crystal; symmetry; method; result
CdO; Cmc21; DFT (PBEsol); unit cell volume (Z = 4) 130.3 Å³
Ti2P3I3; Pm; PBE+D3(BJ); "unit cell volume 191.9 Å³; number of atoms in the cell 8"
YMgAl4; F-43m; DFT (r2SCAN); "unit cell volume 466.8 Å³; number of formula units Z 4"
In3GaN2SbAs; Cm; DFT (r2SCAN); "unit cell volume 336.6 Å³; number of atoms in the cell 16; volume per atom 21.04 Å³"
CsLuBr4; I41/a; DFT (PBE); "unit cell volume 1097 Å³; number of formula units Z 4"
chalcopyrite CuAlS2; I-42d; mBEEF; unit cell volume (16 atoms) 295.8 Å³
In3GaP2Sb2; Amm2; DFT (r2SCAN); "unit cell volume 459.8 Å³; number of atoms in the cell 16"
zeta phase FeZn13; -; MACE-MPA-0 (machine-learned potential); unit cell volume (28 atoms) 406.4 Å³
L12 Ni3Fe; -; DFT (PBE); unit cell volume (4 atoms) 44.45 Å³
BeZn3Se4; P-43m; hybrid DFT (HSE06); unit cell volume (8 atoms) 172.1 Å³
RuNiCuAl3; Amm2; r²SCAN+rVV10; unit cell volume (12 atoms) 155.2 Å³
NbPt6Sn; P4/mmm; MACE-MPA-0 (machine-learned potential); "unit cell volume 131.1 Å³; number of atoms in the cell 8"